## CaCuGe2O6 (C2/c)
r2SCAN results
3d orbital population per Cu atom (occupied states): 9.2
normalized first moment of the occupied Cu 3d projected density of states about the VBM: -2.35 eV
4s orbital population per Ge atom (occupied states): 0.5
normalized first moment of the occupied Ge 4s projected density of states about the VBM: -8.76 eV
4p orbital population per Ge atom (occupied states): 1.0
normalized first moment of the occupied Ge 4p projected density of states about the VBM: -5.73 eV

## Ag6Ga2Sn (C2/c)
r2SCAN results
5s orbital population per Sn atom (occupied states): 1.5
mean energy of the filled tin 5s states measured from the Fermi level: -7.33 eV
5p orbital population per Sn atom (occupied states): 2.7
mean energy of the filled tin 5p states measured from the Fermi level: -3.42 eV

## Ca2Ag4Zn3Ga (P-4m2)
r2SCAN results
4p orbital population per Ga atom (occupied states): 3.0
mean energy of the filled gallium 4p states measured from the Fermi level: -2.63 eV

## C8H14N2O2 (P-1)
r2SCAN+rVV10 results
2p orbital population per C atom (occupied states): 2.9
normalized first moment of the occupied C 2p projected density of states about the VBM: -4.63 eV
1s orbital population per H atom (occupied states): 0.7
normalized first moment of the occupied H 1s projected density of states about the VBM: -4.81 eV
2p orbital population per O atom (occupied states): 4.6
normalized first moment of the occupied O 2p projected density of states about the VBM: -2.66 eV

## Sr2NbN3 (Cmc21)
r2SCAN results
4d orbital population per Nb atom (occupied states): 3.3
normalized first moment of the occupied Nb 4d projected density of states about the VBM: -2.62 eV
2p orbital population per N atom (occupied states): 4.4
normalized first moment of the occupied N 2p projected density of states about the VBM: -1.50 eV

## Na3Cr3GeO8 (R-3m)
r2SCAN+U results
3d orbital population per Cr atom (occupied states): 4.1
normalized first moment of the occupied Cr 3d projected density of states about the VBM: -2.06 eV
4s orbital population per Ge atom (occupied states): 0.6
normalized first moment of the occupied Ge 4s projected density of states about the VBM: -7.75 eV
4p orbital population per Ge atom (occupied states): 0.9
normalized first moment of the occupied Ge 4p projected density of states about the VBM: -5.24 eV

## CaPd2In5 (Immm)
r2SCAN results
4d orbital population per Pd atom (occupied states): 9.4
mean energy of the filled palladium 4d states measured from the Fermi level: -3.36 eV
5s orbital population per In atom (occupied states): 1.1
mean energy of the filled indium 5s states measured from the Fermi level: -5.69 eV
5p orbital population per In atom (occupied states): 2.1
mean energy of the filled indium 5p states measured from the Fermi level: -3.24 eV

## Hf5ZnBi3 (P63/mcm)
r2SCAN results
5d orbital population per Hf atom (occupied states): 3.4
mean energy of the filled hafnium 5d states measured from the Fermi level: -2.21 eV
3d orbital population per Zn atom (occupied states): 9.9
mean energy of the filled zinc 3d states measured from the Fermi level: -7.49 eV
6s orbital population per Bi atom (occupied states): 1.5
mean energy of the filled bismuth 6s states measured from the Fermi level: -12.20 eV

## Ni2Fe3V(PO4)6 (R3)
r2SCAN+U results
3d orbital population per Ni atom (occupied states): 8.2
normalized first moment of the occupied Ni 3d projected density of states about the VBM: -2.78 eV
3d orbital population per Fe atom (occupied states): 5.6
normalized first moment of the occupied Fe 3d projected density of states about the VBM: -5.56 eV
3d orbital population per V atom (occupied states): 2.8
normalized first moment of the occupied V 3d projected density of states about the VBM: -4.44 eV

## Sr2MnCu3Ge4 (P-4m2)
r2SCAN results
3d orbital population per Mn atom (occupied states): 5.6
mean energy of the filled manganese 3d states measured from the Fermi level: -2.99 eV
3d orbital population per Cu atom (occupied states): 9.7
mean energy of the filled copper 3d states measured from the Fermi level: -3.24 eV
4s orbital population per Ge atom (occupied states): 1.6
mean energy of the filled germanium 4s states measured from the Fermi level: -8.42 eV

## K2NaHTe (P4/mmm)
r2SCAN+rVV10 results
5p orbital population per Te atom (occupied states): 5.3
normalized first moment of the occupied Te 5p projected density of states about the VBM: -0.70 eV

## W3Cr13 (Amm2)
r2SCAN results
5d orbital population per W atom (occupied states): 5.0
mean energy of the filled tungsten 5d states measured from the Fermi level: -2.91 eV
3d orbital population per Cr atom (occupied states): 5.0
mean energy of the filled chromium 3d states measured from the Fermi level: -2.46 eV

## BaZnAsO (P-3m1)
r2SCAN results
4p orbital population per As atom (occupied states): 4.1
mean energy of the filled arsenic 4p states measured from the Fermi level: -2.95 eV
2p orbital population per O atom (occupied states): 5.2
mean energy of the filled oxygen 2p states measured from the Fermi level: -3.07 eV

## Mg3Ag4In (R-3m)
r2SCAN results
4d orbital population per Ag atom (occupied states): 9.9
mean energy of the filled silver 4d states measured from the Fermi level: -5.48 eV
5s orbital population per In atom (occupied states): 1.5
mean energy of the filled indium 5s states measured from the Fermi level: -6.12 eV
5p orbital population per In atom (occupied states): 3.2
mean energy of the filled indium 5p states measured from the Fermi level: -3.08 eV

## Ba2YbCu3O7 (Pmmm)
r2SCAN results
5p orbital population per Ba atom (occupied states): 5.9
mean energy of the filled barium 5p states measured from the Fermi level: -10.89 eV
5d orbital population per Yb atom (occupied states): 1.2
mean energy of the filled ytterbium 5d states measured from the Fermi level: -3.95 eV
4f orbital population per Yb atom (occupied states): 13.1
mean energy of the filled ytterbium 4f states measured from the Fermi level: -1.80 eV

## Ta4Nb4Mo3 (C2/m)
r2SCAN results
5d orbital population per Ta atom (occupied states): 3.9
mean energy of the filled tantalum 5d states measured from the Fermi level: -1.85 eV
4d orbital population per Nb atom (occupied states): 4.3
mean energy of the filled niobium 4d states measured from the Fermi level: -1.89 eV
4d orbital population per Mo atom (occupied states): 5.3
mean energy of the filled molybdenum 4d states measured from the Fermi level: -2.00 eV

## FeAgZn2 (R-3m)
r2SCAN results
3d orbital population per Fe atom (occupied states): 6.8
mean energy of the filled iron 3d states measured from the Fermi level: -2.66 eV
4d orbital population per Ag atom (occupied states): 9.9
mean energy of the filled silver 4d states measured from the Fermi level: -5.40 eV
3d orbital population per Zn atom (occupied states): 10
mean energy of the filled zinc 3d states measured from the Fermi level: -7.71 eV

## double perovskite La2CoTiO6
r2SCAN+U results
5d orbital population per La atom (occupied states): 1.1
normalized first moment of the occupied La 5d projected density of states about the VBM: -3.28 eV
4f orbital population per La atom (occupied states): 0.2
normalized first moment of the occupied La 4f projected density of states about the VBM: -2.27 eV
3d orbital population per Co atom (occupied states): 7.2
normalized first moment of the occupied Co 3d projected density of states about the VBM: -2.53 eV

## LiRh2Ga (Fm-3m)
r2SCAN results
4d orbital population per Rh atom (occupied states): 8.5
mean energy of the filled rhodium 4d states measured from the Fermi level: -1.90 eV
4s orbital population per Ga atom (occupied states): 1.1
mean energy of the filled gallium 4s states measured from the Fermi level: -6.88 eV
4p orbital population per Ga atom (occupied states): 2.1
mean energy of the filled gallium 4p states measured from the Fermi level: -3.15 eV

## YSc4Ag5 (P4/mmm)
r2SCAN results
4d orbital population per Y atom (occupied states): 2.2
mean energy of the filled yttrium 4d states measured from the Fermi level: -1.90 eV
3d orbital population per Sc atom (occupied states): 1.8
mean energy of the filled scandium 3d states measured from the Fermi level: -1.75 eV
4d orbital population per Ag atom (occupied states): 9.7
mean energy of the filled silver 4d states measured from the Fermi level: -5.34 eV

## Fe2SbS3 (Pm)
r2SCAN results
3p orbital population per S atom (occupied states): 4.5
mean energy of the filled sulfur 3p states measured from the Fermi level: -4.39 eV

## Ba2TiO3(TeO3) (R3)
r2SCAN results
5p orbital population per Ba atom (occupied states): 5.9
normalized first moment of the occupied Ba 5p projected density of states about the VBM: -12.01 eV
3d orbital population per Ti atom (occupied states): 2.1
normalized first moment of the occupied Ti 3d projected density of states about the VBM: -3.64 eV
5s orbital population per Te atom (occupied states): 1.4
normalized first moment of the occupied Te 5s projected density of states about the VBM: -8.42 eV

## Zr6AgSb2 (P-62m)
r2SCAN results
5p orbital population per Sb atom (occupied states): 3.6
mean energy of the filled antimony 5p states measured from the Fermi level: -3.59 eV

## CsAlBr4 (cesium tetrabromoaluminate) (Pnma)
r2SCAN+rVV10 results
5p orbital population per Cs atom (occupied states): 6.0
normalized first moment of the occupied Cs 5p projected density of states about the VBM: -6.39 eV
3p orbital population per Al atom (occupied states): 1.6
4p orbital population per Br atom (occupied states): 5.5
normalized first moment of the occupied Br 4p projected density of states about the VBM: -1.19 eV

## VCrFeAl (F-43m)
r2SCAN results
3p orbital population per Al atom (occupied states): 2.6
mean energy of the filled aluminum 3p states measured from the Fermi level: -3.50 eV

## K3NpF6 (P21/c)
r2SCAN+U results
2p orbital population per F atom (occupied states): 5.6
normalized first moment of the occupied F 2p projected density of states about the VBM: -5.65 eV

## Cs2TaAt6 (I4/mmm)
r2SCAN+rVV10 results
5p orbital population per Cs atom (occupied states): 6.0
normalized first moment of the occupied Cs 5p projected density of states about the VBM: -9.03 eV
5d orbital population per Ta atom (occupied states): 3.7
normalized first moment of the occupied Ta 5d projected density of states about the VBM: -3.09 eV
6p orbital population per At atom (occupied states): 5.3
normalized first moment of the occupied At 6p projected density of states about the VBM: -2.70 eV

## 4H-tin disulfide
r2SCAN+rVV10 results
5s orbital population per Sn atom (occupied states): 1.2
normalized first moment of the occupied Sn 5s projected density of states about the VBM: -7.51 eV
5p orbital population per Sn atom (occupied states): 2.0
3p orbital population per S atom (occupied states): 4.5
normalized first moment of the occupied S 3p projected density of states about the VBM: -1.91 eV

## Mg5Ga5Sn (P-6m2)
r2SCAN results
4s orbital population per Ga atom (occupied states): 1.2
mean energy of the filled gallium 4s states measured from the Fermi level: -6.27 eV
4p orbital population per Ga atom (occupied states): 2.6
mean energy of the filled gallium 4p states measured from the Fermi level: -3.84 eV
5s orbital population per Sn atom (occupied states): 1.8
mean energy of the filled tin 5s states measured from the Fermi level: -7.24 eV

## Sr4Ag2In (R-3m)
r2SCAN results
4d orbital population per Ag atom (occupied states): 9.9
mean energy of the filled silver 4d states measured from the Fermi level: -4.70 eV
5s orbital population per In atom (occupied states): 1.7
mean energy of the filled indium 5s states measured from the Fermi level: -5.00 eV
5p orbital population per In atom (occupied states): 3.4
mean energy of the filled indium 5p states measured from the Fermi level: -0.88 eV

## Li2MnGeO4 (Pmn21)
r2SCAN+U results
3d orbital population per Mn atom (occupied states): 5.2
normalized first moment of the occupied Mn 3d projected density of states about the VBM: -1.92 eV
4s orbital population per Ge atom (occupied states): 0.5
normalized first moment of the occupied Ge 4s projected density of states about the VBM: -7.36 eV
4p orbital population per Ge atom (occupied states): 1.0
normalized first moment of the occupied Ge 4p projected density of states about the VBM: -4.64 eV

## C11H11NO5Zn (P21)
r2SCAN+rVV10 results
2p orbital population per N atom (occupied states): 3.9
normalized first moment of the occupied N 2p projected density of states about the VBM: -4.91 eV
1s orbital population per H atom (occupied states): 0.7
normalized first moment of the occupied H 1s projected density of states about the VBM: -5.25 eV
3d orbital population per Zn atom (occupied states): 9.9
normalized first moment of the occupied Zn 3d projected density of states about the VBM: -4.23 eV